AlGa₂P₂As (P3m1) was studied in PET-MAD-S 1.6 (machine-learned potential), where its conventional cell volume (Z = 1) equals 126.8 Å³. Within r2SCAN meta-GGA, Sn₄CuCo (P4/mmm) is found to have a conventional cell volume of 124.0 Å³ and a number of formula units Z of 1. ScBaSiH (P6̄m2) was studied in DFT (PBE), where its conventional cell volume equals 90.94 Å³, its number of atoms in the cell equals 4 and its volume per atom equals 22.74 Å³. Within r2SCAN meta-GGA, Sn₂Pt₉Mo (P4/mmm) is found to have a conventional cell volume (12 atoms) of 192.1 Å³. Within r²SCAN+D3(BJ), C3H5As3O8 (Cmc21) is found to have a conventional cell volume of 846.7 Å³ and a number of formula units Z of 4. TiCe₂O₆ (P3̄m1) was studied in SevenNet-l3i5 (machine-learned potential), where its conventional cell volume equals 110.0 Å³ and its number of formula units Z equals 1. Within DFT (PBEsol), Mo₄Cr₂Nb₃ (P3̄m1) is found to have a conventional cell volume of 135.7 Å³ and a number of formula units Z of 1. Within r2SCAN meta-GGA, IrCoB₄ (Pmm2) is found to have a conventional cell volume (Z = 1) of 51.54 Å³. Within HSE06 hybrid DFT, Bi₂Ge₃O₉ (P6₃/m) is found to have a conventional cell volume of 431.5 Å³, a number of formula units Z of 2 and a volume per atom of 15.41 Å³. BeP (C2/m) was studied in r2SCAN meta-GGA, where its conventional cell volume (Z = 4) equals 119.2 Å³. Within r²SCAN+rVV10, Ca₃As₂ (calcium arsenide) (P4̄m2) is found to have a conventional cell volume of 139.0 Å³, a number of formula units Z of 1 and a volume per atom of 27.81 Å³. Within r2SCAN meta-GGA, Ni₃Co₂Fe₂ (Cmmm) is found to have a conventional cell volume of 154.5 Å³ and a number of atoms in the cell of 14.